{"formula": "Ca2B6O11", "sg": "No. 14", "case": "vanadium-for-Ca substitution, at (0.42, 0.16, 0.64), Wyckoff 4e, for the growth condition that minimizes the defect's E_f", "xc": "r2SCAN with HSE06 band edges", "energy of defect formation with the Fermi level at the gap centre [eV]": 0.93}